First-principles data

| Crystal | Space group | Theory | Result |
|---|---|---|---|
| In2NiPd | Pmm2, No. 25 | r2SCAN | unit cell volume 195.9 Å³; number of formula units Z 3 |
| Ga2InP3 | R3, No. 146 | PET-MAD-S 1.6 (machine-learned potential) | unit cell volume (hexagonal axes, 36 atoms) 791.9 Å³; volume per atom 22.00 Å³ |
| NiAs-type IrSn | P63/mmc, No. 194 | MACE-MPA-0 (machine-learned potential) | cell volume 79.81 Å³; number of formula units Z 2; volume per atom 19.95 Å³ |
| Ag2CuZn3 | Cmmm, No. 65 | PBEsol | unit-cell volume (Z = 4) 341.7 Å³ |
| BiTe | F-43m, No. 216 | PET-MAD-S 1.6 (machine-learned potential) | unit cell volume 380.3 Å³; number of formula units Z 4 |
| CrWN2 | Pmm2 | PBEsol | conventional cell volume 36.23 Å³; number of formula units Z 1 |
| BaI2O6 | R3, No. 146 | optB86b-vdW | cell volume (hexagonal axes) 513.3 Å³; number of atoms in the cell 27 |
| Bi2Mg4O | I4/mmm, No. 139 | PBEsol | unit cell volume (14 atoms) 283.2 Å³ |